Calculated properties

r2SCAN+U run on NiSnO3 (R3c), at 300 K finished: a-axis lattice thermal conductivity = 19 W/mK, lattice thermal conductivity κl in the b direction = 19 W/mK, κL,c = 22 W/mK
r2SCAN+rVV10 run on Ag1 Al1 Ge1 Se4 (#82), calculated at 600 K finished: a-axis lattice thermal conductivity = 0.87 W/mK, lattice thermal conductivity κl in the b direction = 0.87 W/mK, κL,c = 0.92 W/mK